Q: What does r2SCAN+U and HSE06 give for melilite Sr2CoGe2O7 (remark: signs depend on the cell's orientation)?
A: The piezoelectric strain coefficient (d14) is 4.2 pC/N and the piezoelectric strain coefficient (d36) is -0.8 pC/N.

Task: estimate the r2SCAN result for Cu2InAlSe3S (space group P1) (remark: signs depend on the cell's orientation).
Answer: piezoelectric strain coefficient (d31) 0.2 pC/N, piezoelectric strain coefficient (d32) -0.2 pC/N, piezoelectric strain coefficient (d33) 0.0 pC/N, piezoelectric strain coefficient (d34) -0.2 pC/N, piezoelectric strain coefficient (d35) 0.1 pC/N and piezoelectric strain coefficient (d36) 3.9 pC/N

Task: estimate the r2SCAN+rVV10 and r2SCAN result for Ga2Te2Se (space group Cc) (remark: signs depend on the cell's orientation).
Answer: piezoelectric strain coefficient (d31) 0.2 pC/N, piezoelectric strain coefficient (d32) -1.0 pC/N, piezoelectric strain coefficient (d33) 3.3 pC/N and piezoelectric strain coefficient (d35) 1.4 pC/N

Q: What does r2SCAN+U and HSE06 give for vanadium(III) oxyfluoride (VOF) (space group P21) (remark: signs depend on the cell's orientation)?
A: The piezoelectric strain coefficient (d14) is -0.7 pC/N, the piezoelectric strain coefficient (d16) is -0.3 pC/N, the piezoelectric strain coefficient (d21) is 0.5 pC/N, the piezoelectric strain coefficient (d22) is -1.0 pC/N, the piezoelectric strain coefficient (d23) is 0.4 pC/N and the piezoelectric strain coefficient (d25) is -0.3 pC/N.

Task: estimate the r2SCAN result for rhombohedral silver tantalate (space group R3c) (remark: signs depend on the cell's orientation).
Answer: piezoelectric strain coefficient (d15) 66.9 pC/N, piezoelectric strain coefficient (d22) 20.2 pC/N, piezoelectric strain coefficient (d31) 10.1 pC/N and piezoelectric strain coefficient (d33) 17.8 pC/N

Q: What does r2SCAN+rVV10 and r2SCAN give for cadmium telluride (CdTe) (remark: signs depend on the cell's orientation)?
A: The piezoelectric strain coefficient (d14) is 4.5 pC/N.
Experimentally, it has a piezoelectric coefficient d14 of 1.68 pC/N (sphalerite, single crystal, 77 K).

Q: What does r2SCAN+rVV10 and r2SCAN give for barium tin sulfide (BaSnS2) (space group Pm) (remark: signs depend on the cell's orientation)?
A: The piezoelectric strain coefficient (d31) is -7.5 pC/N, the piezoelectric strain coefficient (d32) is 4.7 pC/N, the piezoelectric strain coefficient (d33) is -1.7 pC/N and the piezoelectric strain coefficient (d35) is -19.7 pC/N.